Computed values

Crystal	Functional	Remark	Gate threshold voltage shift [V]	Δt (thickness added to the stack) [angstrom]	Energy difference ΔE per cation relative to the parent oxide crystal [eV]
amorphous SiO2/largely crystalline HfO2 with an oxide layer of 75% Eu and 25% U	DFT (r2SCAN)	a learned potential made the glass	-0.337	3.074	-0.092
amorphous SiO2/largely crystalline HfO2 with a mixed oxide layer of 75% W and 25% Ge	DFT (r2SCAN)	a learned potential made the glass	-0.291	4.019	0.219
amorphous SiO2/largely crystalline HfO2 with a mixed oxide layer of 50% Ca and 50% Sc	DFT (r2SCAN)	a learned potential made the glass	-0.496	2.023	-0.313